First-principles data

Crystal & Space group & System & Method & Remark & Result \\
\hline
Ba2ScRuO6 & Fm-3m & neutral O vacancy, 30-atom cell & r²SCAN & not the ground state & average displacement of first-nearest-neighbor atoms away from the defect site 0.068 angstrom; largest displacement magnitude among host-lattice atoms 0.139 angstrom \\
Sr$_3$La$_3$ScSe$_8$ & R$\bar{3}$m, rhombohedral & point defect V$_\text{Se}$ (q = 0) (6-fold site), 30-atom cell & r²SCAN & - & average displacement of first-nearest-neighbor atoms away from the defect site -0.031 angstrom; largest displacement magnitude among host-lattice atoms 0.041 angstrom \\
bcc sodium & - & point defect V$_\text{Na}$ (q = 0), 32-atom cell & r²SCAN & doubtful & average displacement of first-nearest-neighbor atoms away from the defect site -0.215 angstrom \\
Fe$_7$Rh & Im$\bar{3}$m, cubic & point defect V$_\text{Rh}$ (q = 0), 32-atom cell & r²SCAN & - & average displacement of first-nearest-neighbor atoms away from the defect site -0.157 angstrom; largest displacement magnitude among host-lattice atoms 0.157 angstrom \\
Zr$_4$Bi$_3$ & I$\bar{4}$3d, cubic & point defect V$_\text{Zr}$ (q = 0), 28-atom cell & r²SCAN & - & average displacement of first-nearest-neighbor atoms away from the defect site -0.037 angstrom; largest displacement magnitude among host-lattice atoms 0.184 angstrom \\
MgCd$_6$S$_3$Te$_4$ & R3m, rhombohedral & point defect V$_\text{Cd}$ (q = 0) (site 3 of 6), 42-atom cell & r²SCAN & - & average displacement of first-nearest-neighbor atoms away from the defect site -0.271 angstrom; largest displacement magnitude among host-lattice atoms 0.325 angstrom \\
Cu$_2$HfAs$_2$ & P$\bar{3}$m1, trigonal & point defect Cu$_\text{Hf}$ (q = 0), 30-atom cell & r²SCAN & - & average displacement of first-nearest-neighbor atoms away from the defect site -0.078 angstrom; largest displacement magnitude among host-lattice atoms 0.078 angstrom \\
In$_2$Al$_3$P$_2$Sb$_3$ & Cm, monoclinic & point defect V$_\text{In}$ (q = 0) (next to 4 P), 30-atom cell & r²SCAN & - & average displacement of first-nearest-neighbor atoms away from the defect site -0.029 angstrom; largest displacement magnitude among host-lattice atoms 0.223 angstrom \\
MgPd$_6$Zn$_5$ & Cmmm, orthorhombic & point defect V$_\text{Zn}$ (q = 0) (site 3 of 3), 36-atom cell & r²SCAN & - & average displacement of first-nearest-neighbor atoms away from the defect site -0.031 angstrom; largest displacement magnitude among host-lattice atoms 0.057 angstrom \\
CaMgSc$_4$O$_8$ & R3m, rhombohedral & point defect V$_\text{O}$ (q = 0) (next to 4 Sc), 28-atom cell & r²SCAN & - & average displacement of first-nearest-neighbor atoms away from the defect site 0.057 angstrom; largest displacement magnitude among host-lattice atoms 0.130 angstrom \\
BaAl$_2$O$_4$ (barium aluminate) & Ama2, orthorhombic & point defect V$_\text{Al}$ (q = 0), 42-atom cell & r²SCAN & - & average displacement of first-nearest-neighbor atoms away from the defect site 0.172 angstrom; largest displacement magnitude among host-lattice atoms 1.129 angstrom \\
HfTa4Nb2C7 & C2/m & neutral C vacancy (next to 2 Hf, 1 Nb and 3 Ta), 28-atom cell & r²SCAN & - & average displacement of first-nearest-neighbor atoms away from the defect site 0.069 angstrom; largest displacement magnitude among host-lattice atoms 0.092 angstrom \\